MgHgCd2S4 (110) surface (No. 121), MgHgS2 termination above Cd2S2 and, on the other side, Cd2S2 termination above MgHgS2 by r²SCAN+rVV10 -> average surface energy of the two slab faces 0.57 J/m2, mean direction-averaged surface stress (tensile positive) 0.1 N/m
Ba2TlSbO6 (P4/mmm), P4/mmm order with 67% unlike pairs by HSE06 (remark: doubtful: it includes the strain energy of another functional's geometry) -> ΔE vs. Fm-3m order 13.53 meV per atom
AgAlSnS4 (No. 74), p-type conduction by r²SCAN + SOC (remark: The undoped crystal's own electrons and holes change the coefficient by 10 μV/K or more up to 10¹⁹ per cm³ at 900 K, and the second set's often at heavier doping and lower temperature too. Those values hang on the gap, and on giving electrons and holes the same relaxation time. r2SCAN usually makes a gap too narrow. HSE06 gives these bands a gap of 1.41 eV) -> highest power factor normalised by the relaxation time at 300 K 37 ×10¹⁰ W/(m K² s), highest power factor normalised by the relaxation time at 600 K 59 ×10¹⁰ W/(m K² s), highest power factor normalised by the relaxation time at 900 K 75 ×10¹⁰ W/(m K² s)
Ti7As2S2 (No. 44), neutral sulfur vacancy defect (Vac_S), 33-atom cell, μ_i = μ_i(pure element) by LDA (remark: doubtful: it includes the strain energy of another functional's geometry) -> energy of formation 5.51 eV
Na2Er2O(BO3)2 (No. 14) by r2SCAN (remark: without LO-TO splitting) -> maximum zone-center phonon frequency (no LO-TO splitting) 1411 cm-1
NaCa3Mn8Si8 (No. 123), double counting: fixed, bands: r2scan, kelvin: 600 by r²SCAN+DMFT at 600 K with a fixed double counting -> smaller of the magnetic-ion shares of the valence and conduction band edge states in DMFT, taken as 0 when no gap exists or a wide band sets it 0.00 %
CsNaTeBr4Cl2 (No. 5) by HLE16 (remark: doubtful) -> effective mass of electrons 4.34 m_e
Ni2CrS4 (No. 121) by r²SCAN+rVV10 -> mean atomic volume 18.2 A^3/atom
Zr4IrPt (101) surface (No. 124), 4.2-Å-thick slab by optB88-vdW -> vacuum work function 3.16 eV
Zr3NiPt2ZnIn2 (No. 38) by r2SCAN -> intraband plasma frequency 3.03 eV, v_F,rms 4.63 ×10⁵ m/s, ρ_0λ product 27.9 ×10⁻¹⁶ Ω m², minimum unscreened plasma frequency 0.97 eV, largest principal value of ω_p 5.03 eV, product of resistivity and electron mean free path along the most favourable axis 10.8 ×10⁻¹⁶ Ω m²
SrLaVO4 (I4mm) by r²SCAN+U and HSE06 (remark: signs depend on the cell's orientation) -> piezoelectric stress coefficient e15 0.52 C m⁻², piezoelectric stress coefficient e31 0.22 C m⁻², piezoelectric stress coefficient e33 -0.13 C m⁻²
tetragonal GeO2(100)/ZrS3(001) interface by r²SCAN+rVV10 with HSE06 band edges -> valence band offset (GeO2 relative to ZrS3) -2.66 eV, conduction band offset (GeO2 relative to ZrS3) -0.88 eV
scrutinyite-type tin dioxide, interstitial oxygen (O_i) by HSE06 -> (+/2+) charge transition level above the VBM 1.25 eV, (+/2+) charge transition level below the CBM 1.88 eV, (0/+) charge transition level above the VBM 1.30 eV, (0/+) charge transition level below the CBM 1.84 eV
Cs3Ce2ZrS6 (No. 12) by r²SCAN+rVV10 -> EFG tensor eigenvalue V_zz for Zr 0.60 ×10²¹ V/m², η of the EFG at Zr 0.82, Zr NQCC (absolute value) 2.57 MHz, maximum zirconium nuclear quadrupole resonance (NQR) frequency 0.701 MHz
BeZn3Se4 (No. 6), +2.4% biaxial strain parallel to (010), zero out-of-plane strain by MGGAC -> calculated minimum direct band gap 2.917 eV
Li7Mn20O40 (No. 8) by r²SCAN+U -> mean atomic volume 10.4 A^3/atom
Ni4BiSb12 (No. 204) by r2SCAN -> interband contribution to ε_2 at 3 eV 19, interband contribution to ε_2 at 5 eV 6.8
CrTiNbO6 (No. 102) by r²SCAN+U -> first-order pressure coefficient of the electronic gap -9.6 meV/GPa, calculated dE_g/d ln V 2.16 eV, calculated rate of change of the minimum vertical gap with the natural logarithm of volume 1.99 eV, volume scaling exponent of the magnetic moment 0.23, inverse volume compressibility 226 GPa
Y2Ni5Si2 (No. 123) by SevenNet-l3i5 (machine-learned potential) -> mean atomic volume 14.9 A^3/atom
a-Hf–Sc–O–N (28.2 at.% Hf, 12.1 at.% Sc, 29.8 at.% O and 29.8 at.% N) by r²SCAN+rVV10 (remark: a learned potential made the glass) -> harmonic heat capacity at 100 K 0.122 J/g·K, harmonic heat capacity at 150 K 0.182 J/g·K, harmonic heat capacity at 200 K 0.229 J/g·K, harmonic heat capacity at 250 K 0.265 J/g·K, harmonic heat capacity at 300 K 0.291 J/g·K, harmonic heat capacity at 400 K 0.324 J/g·K
Au3F8 (No. 14), calculated at 300 K by r²SCAN+rVV10 -> lattice thermal conductivity (k_L) 1.5 W/m-K, lattice thermal conductivity without isotope scattering 1.5 W/m-K, κ_L at 100 nm grain size 1.3 W/m-K, phonon thermal diffusivity D_ph 0.61 mm²/s, ρc_v 2.50 MJ/(m³ K), heat-capacity-weighted mean anharmonic linewidth relative to frequency (%) 3.4
LaPd2Cu (No. 62) by r2SCAN -> interband contribution to ε_2 at 0.5 eV 63, interband contribution to ε_2 at 0.75 eV 37, interband contribution to ε_2 at 1 eV 27, interband contribution to ε_2 at 1.25 eV 24, interband contribution to ε_2 at 1.5 eV 21, interband contribution to ε_2 at 2 eV 18
CsRbCuP (P21/m) by r²SCAN+rVV10 -> mean Bader atomic volume of cesium 36.0 Å³, mean Bader atomic volume of rubidium 27.5 Å³, mean Bader atomic volume of copper 20.7 Å³, mean Bader atomic volume of phosphorus 36.2 Å³
CuC8H16S4I (No. 79) by HSE06 -> calculated minimum direct band gap 3.97 eV, calculated E_g^SOC 3.90 eV, calculated lowest direct bandgap including spin-orbit interaction 3.96 eV
C9H16BNS (No. 9) by r²SCAN+rVV10 -> energy spacing of the two uppermost valence bands 0.00 eV
Ba4Ca3 (No. 139) by r2SCAN -> second-order elastic constant C11 18.0 GPa, second-order elastic constant C12 8.5 GPa, second-order elastic constant C13 8.9 GPa, second-order elastic constant C33 16.0 GPa, second-order elastic constant C44 11.2 GPa, second-order elastic constant C66 10.5 GPa
SrRh6GeAs3 (No. 187) by r2SCAN -> real part of the relative permittivity at 633 nm 3.8, imaginary relative permittivity (2nk) at 633 nm 22
Cs4SrSn3Br12 (Im-3m) by r²SCAN+rVV10 -> energy above hull (E_hull) 28 meV per atom, atomization energy per atom 3.23 eV per atom, theoretical density 4.07 g cm⁻³, formation energy with SOC -1.559 eV per atom
NaLu2NbO6 (No. 146), ordered R3 structure with 12% unlike-atom pairs by HSE06 -> calculated energy gap 2.58 eV
Ti3Ni2IrGa3 (P-62m) by r2SCAN -> Ga 4s orbital occupancy per atom 1.2, occupied Ga 4s band center relative to the Fermi level -7.36 eV, Ga 4p orbital occupancy per atom 2.6, occupied Ga 4p band center relative to the Fermi level -3.43 eV
monoclinic As2Se3 (P21/c), Sn on As's site, site 4e at 0.37 0.2 0.76, in the growth that favours it most by r²SCAN+rVV10 with HSE06 band edges -> formation energy at the VBM for charge state +1 0.38 eV, formation energy at the VBM for charge state 0 0.98 eV, formation energy at the VBM for charge state -1 1.76 eV
Sr2Au5Al (No. 107) by r2SCAN -> L* 85, a* -3, color parameter b* -2, CIELAB chroma C* 4